We ran r²SCAN on tetragonal MgAl$_{2}$ZrO$_{6}$ (P4/mmm) and found that its unit-cell volume (Z = 1) is 94.86 Å³.
We ran r2SCAN+U on monoclinic NaCr$_{2}$W$_{2}$OF$_{11}$ (C2) and found that its conventional cell volume is 464.1 Å³ and its number of formula units Z is 2.
We ran GGA-PBE on orthorhombic Hf$_{3}$SnO$_{8}$ (Pmm2) and found that its conventional cell volume (12 atoms) is 137.4 Å³.
When orthorhombic Nb$_{5}$Mo (Cmmm) is calculated with SG4, the cell volume V is 205.0 Å³ and the number of formula units Z is 2.